First-principles data

HfTaN₃ in Pba2, orthorhombic / r²SCAN / density: 11.00 g/cm³ / energy above competing phases: -31 meV/atom / cohesive energy: 7.32 eV/atom
PtSeS/Mo₀.₇₅W₀.₂₅Te₂ heterobilayer / r2SCAN+rVV10 / binding energy: 16.09 meV/Å² / spacing: 3.575 Å / interface dipole: 0.215 eV
Sr(AsF₆)₂ in I-42d, tetragonal / r²SCAN / bulk modulus: 7 GPa
Na₂LaInCl₆ in R3, rhombohedral / r2SCAN+rVV10 shifted to the HSE06 gap / refractive index at long wavelengths: 1.76 / electronic permittivity: 3.11 / refractive index at 589 nm: 1.80 / birefringence at long wavelengths: 0.014 / birefringence at 589 nm: 0.014 / Abbe number: 27
Mg₃Y₄Ga in P4/mmm, tetragonal / DFT-LDA / computed band gap: 0.00 eV
Ba6Zn2Ga in Fmmm / r2SCAN+rVV10 / field gradient Vzz (Zn): 0.35 ×10²¹ V/m² / field gradient's asymmetry (Zn): 0.65 / quadrupole coupling size (Zn): 1.02 MHz / highest NQR line (Zn): 0.286 MHz / field gradient Vzz (Ga): -0.09 ×10²¹ V/m² / field gradient's asymmetry (Ga): 0.33
Fe₄CoPd₆Pt₇ in Pmm2, orthorhombic / r2SCAN with spin-orbit coupling in second variation / orbital moment of the most magnetic atom in r2SCAN: 0.061 μB
chalcopyrite In₀.₅Ga₀.₅P, Pᵢ, at the chemical potential limit most favorable to the defect / r2SCAN with HSE06 band edges / formation energy with Fermi level at valence band top (charge +1): 2.23 eV / formation energy with Fermi level at valence band top (charge 0): 3.22 eV / formation energy with Fermi level at valence band top (charge -1): 4.51 eV
Mn₂Al₃ (110) in P4₁32, cubic, terminated by 2 Al over Al / r²SCAN / work function: 4.14 eV
WHfTiO₆ in P312, trigonal / rMS-RPBEl / volume: 11.4 Å³/atom
La₂Y₃ in R-3m, rhombohedral / GGA-PBEsol / density of states within about 0.2 eV of the Fermi level: 1.317 states/eV per atom
ZrMnP₂S in P2₁/m, monoclinic / r2SCAN+rVV10 / volume: 16.0 Å³/atom
Sc₂S₃ in P-1, triclinic, Zr(Sc), 2i site at (0.33, 0.84, 0.48) / r2SCAN with HSE06 band edges (remark: further charges may be stable) / unpaired electrons (charge +1): 0.00 / unpaired electrons (charge 0): 1
MgGa₄O₇ in C2/c, monoclinic, Cl(O), Wyckoff position 8f (0.1, 0.24, 0.61), at the chemical potential limit most favorable to the defect / r2SCAN with HSE06 band edges / formation energy with Fermi level in mid gap: 0.12 eV
C10H8AgClN2 in C2/c / r2SCAN+SOC / valence spin splitting: 0.00 meV / valence spin splitting coefficient α: 0.00 eV Å / conduction spin splitting: 0.00 meV / conduction spin splitting coefficient α: 0.00 eV Å
YFeW2O8 in P-1 / r2SCAN+U shifted to the HSE06 gap / computed onset above band gap: 0.53 eV / onset of direct absorption at 10 per μm: 4.03 eV / direct absorption at 589 nm: 2.1 per μm / efficiency of an ideal solar cell 0.5 μm thick by direct absorption: 17.7 %
Tc5Si3 in I4/mcm / r²SCAN / volume: 13.3 Å³/atom
C8H2ClIN2S2Se2 in Pc / r2SCAN+rVV10 / mean Bader basin volume (Cl): 29.1 Å³
InGa₃PAs₃ in R3m, rhombohedral, +2% uniaxial strain parallel to [1-100] / r²SCAN / lattice constant a: 4.099 Å / lattice constant c: 39.70 Å / density: 5.065 g/cm³ / mean distance to the nearest neighbour: 2.462 Å / shortest distance from As to its first shell of neighbours: 2.440 Å / longest distance from As to its first shell of neighbours: 2.570 Å
AgSbSeS in P4/mmm, tetragonal / r²SCAN / electrons per atom (filled shells, Ag 4d): 9.8 / band centre from the Fermi level (filled shells, Ag 4d): -3.71 eV / electrons per atom (filled shells, Sb 5s): 1.9 / band centre from the Fermi level (filled shells, Sb 5s): -9.07 eV / electrons per atom (filled shells, Sb 5p): 2.5 / electrons per atom (filled shells, Se 4p): 4.7
FeCl₆ in P-1, triclinic / r2SCAN+U+rVV10 shifted to the HSE06 gap / refractive index at long wavelengths: 2.74 / electronic permittivity: 7.50 / refractive index at 589 nm: 2.27 / birefringence at long wavelengths: 1.798 / onset of direct absorption at 1 per μm: 1.18 eV
BaCa₂Zn₂In₂ in R-3m, rhombohedral / GGA-PBEsol / density of states within about 0.4 eV of the Fermi level: 0.549 states/eV per atom
Ag₃PuBr₂F₆ in C2/m, monoclinic / r2SCAN+U / computed least direct gap: 0.08 eV / computed band gap with spin-orbit coupling: 0.18 eV
PdAgZn in I4mm / DFT-LDA / volume: 14.2 Å³/atom
orthorhombic CaCl₂(010) on a hexagonal BN(0001) substrate / r2SCAN+rVV10 / work of separation: 0.165 J/m² / shortest distance across: 3.38 Å / interface dipole: 0.249 eV
Fe₃ZnC in R-3m, rhombohedral / HSE / computed band gap: 0.00 eV
VF4 in Pnnm / r2SCAN+U+rVV10 / magnetic moment: 0.00 μB/atom
Mg₂Bi₃As in C2, monoclinic / r²SCAN / computed smallest direct gap: 0.605 eV
Sr₂MnNpO₆ in P2₁/c, monoclinic / r2SCAN+U / computed band gap: 1.45 eV
Cu₂Mg₂O₃ in I4₁/amd, tetragonal / r²SCAN / volume: 12.6 Å³/atom
KUSe₄ in C2/m, monoclinic / r2SCAN+rVV10 / formation energy: -1.17 eV/atom
Sm2Zr2O7 in Fd-3m / r²SCAN / volume: 13.6 Å³/atom